Compound  Space group  Method  Remark  Result
hexagonal C(0001) on top of tetragonal ThCl4(100)  -  r2SCAN+rVV10  this method failed a lab check: work of separation  W_sep 0.133 J/m^2
WNi6Rh2  C2/m  r2SCAN meta-GGA  -  mean W Bader volume 12.8 Å^3; mean Ni Bader volume 10.8 Å^3; mean Rh Bader volume 14.6 Å^3
Ho2Ni3B6  Cmmm  r2SCAN meta-GGA  -  mean Ho Bader volume 13.3 Å^3; mean Ni Bader volume 11.3 Å^3; mean B Bader volume 8.9 Å^3
SrSc2S4  Cmcm  r2SCAN meta-GGA  -  number of electrons in occupied 3d states per Sc atom 1.6; number of electrons in occupied 3p states per S atom 5.0; sulfur 3p band centre (filled states only, valence band top at zero) -2.15 eV